Within r2SCAN, largely disordered Mo3Y on amorphous Al2O3 with 4.5 O/nm² between them (remark: a learned potential made the glass) is found to have a vacuum WF of the gate electrode with the dielectric removed of 3.328 eV.
Within r2SCAN, the Fe3Zr/a-Al2O3 interface (remark: a learned potential made the glass) is found to have a vacuum WF of the gate electrode with the dielectric removed of 3.366 eV and an unrelaxed W_sep of 3.351 J/m².
the largely disordered CaRe/a-ZrO2 interface, with 4.5 O/nm² at the interface was studied in r2SCAN (remark: a learned potential made the glass), where its vacuum WF of the gate electrode with the dielectric removed equals 2.935 eV.
the Bi3Ti/a-HfO2 interface was studied in r2SCAN (remark: a learned potential made the glass), where its vacuum WF of the gate electrode with the dielectric removed equals 3.87 eV and its unrelaxed W_sep equals 0.780 J/m².
the FeZn/a-ZrO2 interface was studied in r2SCAN (remark: a learned potential made the glass), where its vacuum WF of the gate electrode with the dielectric removed equals 4.078 eV and its unrelaxed W_sep equals 0.944 J/m².
Within r2SCAN, ReY on amorphous ZrO2 (remark: a learned potential made the glass) is found to have a vacuum WF of the gate electrode with the dielectric removed of 3.115 eV and an unrelaxed W_sep of 3.695 J/m².
Within r2SCAN, crystalline Ti3HfC4 on amorphous HfO2 with 7 O/nm² between them (remark: a learned potential made the glass) is found to have a vacuum WF of the gate electrode with the dielectric removed of 5.335 eV.
the crystalline ZrN/a-ZrO2 interface was studied in r2SCAN (remark: a learned potential made the glass), where its vacuum WF of the gate electrode with the dielectric removed equals 2.338 eV and its unrelaxed W_sep equals 2.598 J/m².